First-principles data

- LaZnSi (P63/mmc, #194), indium atom occupying a silicon lattice site (In_Si), 1 in 12: vdW-DF3-opt2 DOS near EF (about ±0.4 eV) 0.647 states/eV per atom
- Sr2(CN2)Cl2 (C2/m), Cl vacancy, in the growth that favours it most: r²SCAN with HSE06 band edges energy of formation for net charge +1 with the electron chemical potential at the VBM -3.06 eV, energy of formation for net charge 0 with the electron chemical potential at the VBM 0.63 eV, energy of formation for net charge -1 with the electron chemical potential at the VBM 5.41 eV, energy of formation for net charge -2 with the electron chemical potential at the VBM 11.11 eV
- TiMoN2 (P4/mmm): r²SCAN, harmonic lowest Γ-point optical phonon frequency (r2SCAN, negative if imaginary) -186 cm⁻¹, max. phonon frequency at q = 0 (r2SCAN, without NAC) 522 cm⁻¹, minimum r2SCAN phonon frequency at cell-doubling zone-boundary points (negative if imaginary) -272 cm⁻¹, r2SCAN most negative phonon frequency (0 if no imaginary modes) -272 cm⁻¹, phonon cutoff frequency from r2SCAN 628 cm⁻¹
- theta-aluminum oxide (C2/m, #12), vacant aluminum site (Va_Al), site 4i at 0.09 0 0.3: r²SCAN with HSE06 band edges (-2/-3) thermodynamic transition level above the valence band edge 2.81 eV, (-2/-3) thermodynamic transition level below the conduction band edge 3.75 eV
- ZnIn2SnO6 (R3, #146): r2SCAN meta-GGA E_f -1.77 eV per atom
- Ca2Ir2Zn3Ga (Cm, #8): r2SCAN meta-GGA number of electrons in occupied 4p states per Ga atom 2.6, occupied Ga 4p band centre relative to EF -3.13 eV
- gold(II) sulfate (AuSO4) (P-1, #2), at 300 K: r²SCAN+rVV10 percentage ratio of third-order to harmonic forces under classical thermal sampling 14
- a-Si25Al5.8Ge3.4O65.7: r²SCAN+rVV10 (remark: a learned potential made the glass; the cells have voids) amorphous limit of thermal conductivity (Cahill–Pohl) at 300 K 1.0 W m⁻¹ K⁻¹, Cahill-Pohl minimum thermal conductivity at high temperature 1.1 W m⁻¹ K⁻¹, speed of sound (longitudinal) 5.63 km s⁻¹, shear-wave velocity VS 3.36 km s⁻¹
- indium(III) telluride (In2Te3) (Imm2, #44), (010) surface plane, terminated by half a plane of Te, with Te and In beneath: r²SCAN+rVV10 E − E_VBM of occupied surface states 0.43 eV, directionally averaged tensile surface stress -0.5 N/m
- bismuth dioxide (111) contacted by dicobalt silicide (100): r²SCAN+rVV10 with HSE06 band edges (remark: this method failed a lab check: a barrier's change between two metals on one substrate) electron barrier height 0.331 eV, hole barrier height 1.98 eV
- Y3Te4 (C2/m, #12): r²SCAN+rVV10 elastic stiffness constant C44 24.7 GPa, elastic stiffness constant C55 30.7 GPa, elastic stiffness constant C66 38.2 GPa, elastic stiffness constant C15 0.8 GPa, elastic stiffness constant C25 -7.9 GPa, elastic stiffness constant C35 16.9 GPa
- TaWNb2Si4Sb4 (I4mm, #107): r²SCAN+SOC DOS near EF (about ±0.4 eV) 0.270 states/eV per atom